DFT results

Compound; Space group; System; Functional; Result
tetragonal Fe5Ga2Si; #139; biaxially strained by -1.5% in the (001) plane; PBEsol+DMFT; "largest lasting magnetic moment of any d shell in the paramagnetic regime 2.079 μ_B; largest instantaneous d-shell moment m_inst 2.435 μ_B"
ScNi2P2; P-3m1; -; PBEsol+DMFT; "largest lasting magnetic moment of any d shell in the paramagnetic regime 0.083 μ_B; largest instantaneous d-shell moment m_inst 1.019 μ_B; m*/m_band 1.200"
Ti2FeIr2PdAl2; P-4m2; +2% biaxial strain in the (001) plane; PBEsol+DMFT; "largest lasting magnetic moment of any d shell in the paramagnetic regime 0.703 μ_B; largest instantaneous d-shell moment m_inst 1.795 μ_B; m*/m_band 1.642"
rhombohedral AgCo2Ir; #166; point defect Ni_{Co} (next to 9 Co and 3 Ir), doped with 25% nickel; PBEsol+DMFT; "largest lasting magnetic moment of any d shell in the paramagnetic regime 1.456 μ_B; largest instantaneous d-shell moment m_inst 1.814 μ_B"